Calculated properties

HSE06 + SOC gives holes in the valence band of Li₂O [P4₂/mnm, No. 136] a Seebeck coefficient α for a doping density of 1e+18/cm³ at 300 K of 605 μV K⁻¹, a Seebeck coefficient α for a doping density of 1e+19/cm³ at 300 K of 407 μV K⁻¹, a Seebeck coefficient α for a doping density of 1e+20/cm³ at 300 K of 217 μV K⁻¹ and a Seebeck coefficient α for a doping density of 1e+21/cm³ at 300 K of 73 μV K⁻¹.
r²SCAN predicts that wurtzite BeSe [P63mc] has a formation energy from the elements of -0.93 eV per atom.
r²SCAN gives Be3CdSeTe3 [R3m] (on the lattice of Be3ZnSeTe3) a minimum optical phonon frequency ω_min at the Γ point (imaginary modes negative) of 29.17 1/cm, a mean clamped-ion dielectric constant of 6.969 and a long-wavelength index of refraction (isotropic average) of 2.640.
PBEsol predicts that Mg₂ScPt₃ [P4/mmm, No. 123] has an electronic DOS in a window of about ±0.2 eV centered on the Fermi energy of 0.296 states/eV per atom.
rSCAN predicts that CaPdNiP₂ [I4̄m2, No. 119] (uniaxially strained by +3.6% along [001]) has an electronic DOS in a window of about ±0.2 eV centered on the Fermi energy of 0.471 states/eV per atom.
r2SCAN+rVV10 predicts that C₁₃H₁₃Cl₃N₂OPt [P1̄, No. 2] has an average QTAIM charge of N of -1.26 e, an average QTAIM charge of H of 0.10 e, an average QTAIM charge of Pt of 1.08 e, an average QTAIM charge of C of 0.22 e, an average QTAIM charge of O of -1.21 e and an average QTAIM charge of Cl of -0.47 e.
r²SCAN gives DyAg₅F₈ [I4̄, No. 82] an ab-plane effective electron mass of 0.52 m_e and an electron mass parallel to the c-axis of 0.46 m_e.
r²SCAN predicts that PrRhGe₃ [I4mm, No. 107] has a plasma frequency of 4.03 eV, a root mean square (RMS) electron velocity on the Fermi surface of 6.39 ×10⁵ m/s, a resistivity–mean free path product (ρλ) of 20.2 ×10⁻¹⁶ Ω m², a minimum unscreened plasma frequency of 4.00 eV, a maximum Drude plasma frequency of 4.05 eV and a resistivity scaling figure of merit ρλ for the best axis of 18.9 ×10⁻¹⁶ Ω m².
r²SCAN predicts that Ti₃TaMn₈ [P3m1, No. 156] (remark: metallic, and in good metals electrons carry most of the heat) has a ratio of bulk modulus to shear modulus of 0.90, a longitudinal sound velocity of 5.54 km/s, a sound velocity vT (shear mode) of 3.71 km/s, an average sound velocity of 4.05 km/s, a θ_Debye of 498 K and a theoretical minimum κL of 1.2 W m-1 K-1.
r2SCAN shifted to the HSE06 gap gives InPO4 [C2221] a real part of the refractive index for E ∥ a at 589 nm of 1.66, a refractive index n along [010] at λ = 589 nm of 1.72 and a refractive index along the c axis at 589 nm of 1.71. Experiment gives InPO4 (orthorhombic, Cmcm) a refractive index of 1.623 (greatest principal value) and a refractive index of 1.608 (least principal value).
r²SCAN predicts that the (110) surface of Ca2ZnN2 [I4/mmm] (ending in Ca2ZnN2 over Ca2ZnN2) has a surface energy γ of 0.69 J/m².
r2SCAN+rVV10 gives a PbTi₃O₇ (001)/WS₂ (0001) junction a W_sep of 0.31 J/m², a shortest interfacial contact distance of 3.07 Å and an interfacial dipole of -0.13 eV.
r2SCAN+rVV10 shifted to the HSE06 gap gives K₂CuNbS₄ [Fddd, No. 70] a long-wavelength limit of the optical refractive index n∞ of 2.25, an ε∞ of 5.08, a RI at 589 nm of 2.43, a birefringence Δn at long wavelengths of 0.223, a birefringence at a wavelength of 589 nm of 0.265 and an optical absorption edge at 1 μm⁻¹ (direct transitions only) of 2.78 eV.
HSE06 predicts that a Mg(In) center in In₇AlAs₈ [F4̄3m, No. 216] (24g site at (0.0, 0.25, 0.25)) has an E(0/-1) - E_VBM of 0.04 eV and an E_CBM - E(0/-1) of 0.66 eV.
r²SCAN predicts that GeSi₂ [Imma, No. 74] (P = 2 GPa) has a minimum optical phonon frequency ω_min at the Γ point (imaginary modes negative) of 104.1 1/cm, a mean phonon thermal conductivity κph at a temperature of 300 K of 56.29 W m-1 K-1 and an average κL at 300 K (isotopically pure) of 63.55 W m-1 K-1.
LMBJ gives VSbO₅ [C2/c, No. 15] a hole eff. mass (directional harmonic avg.) of 5.023 m_e.